Task: estimate the r2SCAN+rVV10 result for the yttrium telluride YTe₅ (No. 63).
Answer: interband ε2 (3 eV) 5.2 and interband ε2 (5 eV) 8.8

Task: estimate the DFT-r2SCAN result for Ca₅TiSn₄(BO₃)₁₀ (No. 2).
Answer: energy above hull 3 meV/atom, cohesive energy 6.22 eV/atom, density 3.99 g/cm³ and formation energy with spin-orbit coupling -2.711 eV/atom

Q: What does HSE06+BSE give for LaScO₂Se (No. 63) (remark: doubtful)?
A: The binding energy of the lowest direct exciton is 0.372 eV, the energy of the lowest bright exciton is 2.816 eV and the refractive index at 589 nm with excitons is 2.731.

Task: estimate the r2SCAN+rVV10 result for C₂₀H₈N₂S₄ (No. 4).
Answer: energy above hull 231 meV/atom, cohesive energy 5.63 eV/atom and density 1.69 g/cm³

Q: What does DFT-r2SCAN give for LaY₄Pd₅ intermetallic (No. 123)?
A: The resistivity times mean free path along worst axis is 20.2 ×10⁻¹⁶ Ω m².

Q: What does DFT-HSE06 give for YAg(SeO4)2 (R-3)?
A: The theoretical least direct gap is 4.94 eV and the theoretical band gap with spin-orbit coupling is 4.66 eV.

Q: What does r2SCAN+rVV10 give for Fr₃HI₂ (No. 164)?
A: The energy above hull is 64 meV/atom, the density is 5.12 g/cm³ and the formation energy with spin-orbit coupling is -1.168 eV/atom.

Task: estimate the r2SCAN+rVV10 result for the barium platinum antimonide Ba₂Pt₂Sb (No. 15).
Answer: resistivity times mean free path along worst axis 48.5 ×10⁻¹⁶ Ω m²